First-principles data

crystal	symmetry	theory	NN Rh–O separation [Å]	NN Ni–O separation [Å]	NN Bi–O separation [Å]
monoclinic Bi2NiRhO6	P21/c	r²SCAN+U	2.01	2.06	2.26